DFT results

crystal; space group; method; result
Li6Fe2O7; P21212; r2SCAN+U; "unit cell volume 312.9 Å³; number of formula units Z 2; volume per atom 10.43 Å³"
Sr8Mn3N8; C2/m; r²SCAN; "unit cell volume 728.5 Å³; number of atoms in the cell 38; volume per atom 19.17 Å³"
alpha-LiMgN; F-43m; r²SCAN; "unit cell volume 121.9 Å³; number of formula units Z 4; volume per atom 10.16 Å³"
Ni4Si3B; Pm; r²SCAN; "unit cell volume 88.00 Å³; number of atoms in the cell 8; volume per atom 11.00 Å³"
TaFeB; P-62m; r²SCAN; unit cell volume (Z = 3) 98.55 Å³
W; -; GFN1-xTB (tight binding); unit cell volume (2 atoms) 34.15 Å³
In4As2Se3; Imm2; r2SCANh; unit cell volume (18 atoms) 536.2 Å³
Nb4Al; Fmmm; r²SCAN; "unit cell volume (Z = 4) 351.0 Å³; volume per atom 17.55 Å³"
RbN; I41/amd; r²SCAN; "unit cell volume (16 atoms) 570.2 Å³; volume per atom 35.64 Å³"
La5Tl3; I4/mcm; r²SCAN; "unit cell volume 1065 Å³; number of atoms in the cell 32"
Sc3SeS2; Immm; r²SCAN; "unit cell volume 222.8 Å³; number of atoms in the cell 12; volume per atom 18.57 Å³"
SnCd2SeTe2; Imm2; SevenNet-0 (machine-learned potential); unit cell volume (12 atoms) 339.9 Å³
FePdCo2; I4/mmm; PBEsol; unit cell volume (8 atoms) 94.31 Å³
HfSiC2; P63mc; rev-vdW-DF2; "unit cell volume 105.0 Å³; number of atoms in the cell 8; volume per atom 13.12 Å³"
MnTiTe2; P-3m1; r2SCAN+rVV10; "unit cell volume 94.84 Å³; number of formula units Z 1; volume per atom 23.71 Å³"
CaY4; I4/m; PBEsol; unit cell volume (10 atoms) 320.4 Å³
LiCuO2; C2/m; r2SCAN+rVV10; "unit cell volume 73.04 Å³; number of formula units Z 2"
Re2Pd2Ag; I4/mmm; r²SCAN; "unit cell volume 152.3 Å³; number of formula units Z 2"
TbAgSe2; I41md; rev-vdW-DF2; unit cell volume (Z = 4) 393.4 Å³
ZrMo6P4; P-6m2; PBEsol; "unit cell volume 160.1 Å³; number of formula units Z 1"
Ni(UO2)2(PO4)2·12H2O; P-1; r2SCAN+rVV10; unit cell volume (53 atoms) 513.0 Å³
Sc2InAl3Cd3O12; Cm; PBEsol; "unit cell volume 502.5 Å³; number of formula units Z 2"
In(OH)3; R-3; optB86b-vdW; "unit cell volume (hexagonal axes) 763.6 Å³; number of atoms in the cell 84; volume per atom 9.090 Å³"
Mg2PdGa; P21/m; r²SCAN; unit cell volume (8 atoms) 141.4 Å³
BaSrPt2Ge6; Amm2; r2SCAN+SOC; "unit cell volume 422.0 Å³; number of formula units Z 2"
Ag2F; P-3m1; PET-OMAD-S (machine-learned potential); "unit cell volume 43.01 Å³; number of formula units Z 1; volume per atom 14.34 Å³"
NiMn(CN)3; C2/m; r²SCAN; "unit cell volume 444.2 Å³; number of atoms in the cell 32"
AuCoO2; R-3m; LDA; unit cell volume (hexagonal axes, Z = 3) 127.5 Å³
TcAl12; Im-3; r²SCAN; unit cell volume (Z = 2) 418.1 Å³
CaPt5; P6/mmm; MACE-MPA-0 (machine-learned potential); "unit cell volume 111.9 Å³; number of formula units Z 1; volume per atom 18.64 Å³"
Pd2CuIn; P4/mmm; PET-OMAD-S (machine-learned potential); unit cell volume (4 atoms) 59.83 Å³
Pd6BeSb2; P-62m; r²SCAN; "unit cell volume 141.4 Å³; number of atoms in the cell 9"